## CaBiO(PO4) in P-1, (010) slab, top layer O, then P, from the bulk band edges
DFT-r2SCAN results
surface ionization potential (IP): 7.8 eV

## CrMnIrGe in F-43m
DFT-r2SCAN results
remark: elastically unstable
ρ: 11.3 g/cc

## YAuZn11 in C2/m
DFT-r2SCAN results
DOS at the Fermi level (SOC included): 0.25 per eV per atom

## Mg2AsBiO6 in R3
DFT-r2SCAN results
Debye temperature from elastic constants: 494.7 K

## Li2PrNpO2Se2 in P4mm
DFT-r2SCAN results
spacing between the uppermost valence band and the next one of like spin: 0.00 eV

## Cs2AuIF8 in Immm
r2SCAN shifted to the HSE06 gap results
threshold energy for direct absorption of 1 per micrometer: 6.15 eV
calculated excess of the optical onset over the energy gap: 2.82 eV
threshold energy for direct absorption of 10 per micrometer: 6.23 eV
coefficient of direct absorption for 589 nm light: 0.00 per μm
ideal solar cell efficiency for a 0.5 μm thick absorber with direct absorption only: 0.0 %

## Zn3V2O8 in Cmce
DFT-r2SCAN results
separation between the self-trapped electron level and the bottom of the conduction band: 1.32 eV
EST (electron): 0.53 eV

## Mg6AgIn5 in Cmmm
DFT-r2SCAN results
occupation n_4d per Ag atom: 9.8
occupied Ag 4d band centre relative to EF: -5.25 eV
occupation n_5s per In atom: 1.5
occupied In 5s band centre relative to EF: -5.49 eV
occupation n_5p per In atom: 2.9
occupied In 5p band centre relative to EF: -2.96 eV

## Al3O3N in Pnma, hole transport
HSE06 with spin–orbit coupling results
thermoelectric power (TEP) at 300 K with doping of 1e+18 per cubic centimetre: 618 μV K⁻¹
thermoelectric power (TEP) at 300 K with doping of 1e+19 per cubic centimetre: 421 μV K⁻¹
thermoelectric power (TEP) at 300 K with doping of 1e+20 per cubic centimetre: 229 μV K⁻¹
thermoelectric power (TEP) at 300 K with doping of 1e+21 per cubic centimetre: 81 μV K⁻¹

## Ti2Co6B in Fm-3m
DFT-r2SCAN results
net magnetization: 0.3 μ_B/atom

## Rb3Be2F8 in R-3m
DFT-r2SCAN results
Re εr at 633 nm wavelength: 2.2
ε2 at 633 nm: 0.20

## Ti3Ni4Bi2Sb2 in I-42m, at T = 600 K
DFT-r2SCAN results
median phonon MFP for thermal transport: 50 nm
thermal-conductivity-weighted median phonon group velocity: 2.5 km s⁻¹
median phonon scattering time for heat-carrying modes: 21 ps

## Mg3Ni2Sn2 in R-3m
DFT-r2SCAN results
CIELAB lightness L*: 79
a*: -2
CIE b*: 3
chroma C*: 4

## CaPt2In in P63/mmc
DFT-r2SCAN results
In quadrupolar coupling magnitude: 310 MHz
highest ν_NQR(In): 51.6 MHz

## YIrZn in Cmcm
DFT-r2SCAN results
elastic constant C11: 200 GPa
elastic constant C12: 103 GPa
elastic constant C13: 110 GPa
elastic constant C22: 184 GPa
elastic constant C23: 85.1 GPa
elastic constant C33: 166 GPa

## Zr4GaSb in P4/mcc
DFT-r2SCAN results
DOS at the Fermi level: 0.51 per eV per atom

## Zr2NiRhCu2In2 in P-4m2
DFT-r2SCAN results
DOS at the Fermi level: 0.62 per eV per atom

## CdZn3O4 in Pmn21, Zn vacancy, site 4b at 0.25 0.34 0.5
r2SCAN with HSE06 band edges results
no-phonon line energy for electron trapping by the defect in charge state -1: 0.78 eV
lattice relaxation energy for electron capture by the -1 charge state: 0.53 eV
average vibrational quantum for electron capture by a centre of charge -1: 46 meV
lower limit on the Huang–Rhys factor for electron capture by a center of charge -1: 11.5
classical barrier for nonradiative electron capture in the -1 charge state: 0.03 eV

## antiferroelectric PbZrO3, negative charge carriers (e⁻)
HSE06 with spin–orbit coupling results
(S²σ/τ)_max at T = 300 K: 4.8 ×10¹⁰ W/(m K² s)
(S²σ/τ)_max at T = 600 K: 14 ×10¹⁰ W/(m K² s)
(S²σ/τ)_max at T = 900 K: 23 ×10¹⁰ W/(m K² s)

## Al3PAs2 in Imm2, (001) biaxial strain, ε = -1.5%
DFT-r2SCAN results
a: 3.907 Å
b: 11.71 Å
c: 5.684 Å
ρ: 3.341 g/cc
average nearest-neighbor distance ⟨dNN⟩: 2.389 Å
minimum distance from P to its nearest neighbors: 2.362 Å

## Sc6IrIn5 in Immm
DFT-r2SCAN results
Re εr at 633 nm wavelength: 4.1
ε2 at 633 nm: 18

## NdIr2Ge2 in P4/nmm
DFT-r2SCAN results
5d-projected local density of states at the Fermi level per eV per neodymium atom: 0.66
5d-projected local density of states at the Fermi level per eV per iridium atom: 0.44
4s-projected local density of states at the Fermi level per eV per germanium atom: 0.043
4p-projected local density of states at the Fermi level per eV per germanium atom: 0.34

## Lu2Au2Sn in P42/mnm
DFT-r2SCAN results
average Bader charge of Lu: 1.71 e
average Bader charge of Au: -1.51 e
average Bader charge of Sn: -0.40 e

## C18H16N2O4 in P-1
DFT-HSE06 results
calculated E_gap: 3.4 eV